DFT results

Crystal	Space group	Case	Method	Remark	Result
In2SrF4	I4/mmm, No. 139	-	r2SCAN+rVV10	-	formation energy -2.90 eV/atom
Sr3Ga2O6	I4/mmm, No. 139	lanthanum on the strontium site, 2a site at (0, 0, 0)	HSE06	-	(+/0) level relative to the valence band maximum 2.83 eV; (+/0) level's depth below the conduction band minimum 0.02 eV
interface of AlN with AlGaN (Al fraction 0.25), (0001) orientation, at the in-plane lattice constant of AlN	-	-	HSE06 with spin–orbit coupling	this method failed a lab check: barrier for holes	hole barrier from the first layer into the second layer -0.637 eV
InGaTe3	Cc, No. 9	mobile electrons	HSE06 with spin–orbit coupling	-	highest power factor normalised by the relaxation time at 300 K 12 ×10¹⁰ W/(m K² s); highest power factor normalised by the relaxation time at 600 K 35 ×10¹⁰ W/(m K² s); highest power factor normalised by the relaxation time at 900 K 64 ×10¹⁰ W/(m K² s)
SnTa3S6	P63/mcm, No. 193	mobile electrons	HSE06 with spin–orbit coupling	-	S at carrier concentration 1e+18 cm⁻³ and T = 900 K 28 uV/K; S at carrier concentration 1e+19 cm⁻³ and T = 900 K 28 uV/K; S at carrier concentration 1e+20 cm⁻³ and T = 900 K 29 uV/K; S at carrier concentration 1e+21 cm⁻³ and T = 900 K 36 uV/K
Ag3MnF8	R-3, No. 148	-	r2SCAN+U	-	atomic volume 13.5 Å3/atom
FePd15Cu4	P4/mmm, No. 123	-	r2SCAN	-	density of electronic states at εF 0.97 per eV per atom
Ba2Sc2O5	P4/mmm, No. 123	under 3 GPa	MS2	-	conduction-band effective mass 0.71 m_0
CsCdUI6	P312	-	r2SCAN+U	-	effective mass of conduction electrons within the a–b plane 0.93 m_0; me*[001] 1.9 m_0
Li2BeI4	I-42m, No. 121	-	r2SCAN+rVV10	-	average net Bader charge per Li atom 0.89 e; average net Bader charge per Be atom 1.62 e; average net Bader charge per I atom -0.85 e
hexagonal AlN (0001)B on a 6H SiC (0001)A substrate, fit 3	-	-	r2SCAN+rVV10 with HSE06 band edges	this method missed its lab check	electron barrier from the substrate into the film 0.28 eV
CuAlSnS4	I-4, No. 82	-	r2SCAN	-	electronic dielectric permittivity εel (r2SCAN meta-GGA) 6.42
bixbyite indium oxide	-	interstitial vanadium diffusion, 3+ charge state, unpaired electrons: 2	HSE06	-	barrier to long-range migration in three dimensions 1.61 eV
Ta3SBr7	Cm, No. 8	oxygen on the bromine site, 4b (0.18 0.25 0.27), allowed μi giving the lowest defect E_form	r2SCAN+rVV10 with HSE06 band edges	-	formation energy (charge +1, Fermi level at VBM) 0.39 eV; formation energy (charge 0, Fermi level at VBM) 0.74 eV; formation energy (charge -1, Fermi level at VBM) 2.00 eV
In6Bi3Te2Se	C2/m, No. 12	-	r2SCAN	-	atomic volume 29.6 Å3/atom
GaB2	P6/mmm, No. 191	-	r2SCAN	-	lowest optical-branch frequency at the BZ center (negative for an imaginary mode) 82.64 cm-1